crystal; symmetry; theory; remark; total magnetic moment [μB/formula unit]
BiRuO4; P21/c, No. 14; r2SCAN; -; 0.00
Na2CdO2; I41/acd, No. 142; r2SCAN; -; 0.00
Bi4S; R-3m, No. 166; r2SCAN; -; 0.00
witherite (BaCO3); Pnma; HSE06; -; 0.00
Ag2ZnSnTeS3; Cm, No. 8; HSE06; -; 0.00
Th9PuO20; P-1; r²SCAN+U; -; 4.00
LiMnSi2O6; C2/c, No. 15; r2SCAN; other calculations of this phase find no net moment; 4.0
CrNbN2; P4/mmm, No. 123; PBEsol; another spin order may be lower; 2.25
Li3Fe2O5; P-1, No. 2; r²SCAN+U; the magnetic order is undecided; 1.0
Tl3BiTe3; R3m; r²SCAN+rVV10; -; 0.00
Fe3Ni2; Immm; r2SCAN; -; 9.80
NbMn2Ga; Fm-3m; WC; -; 3.78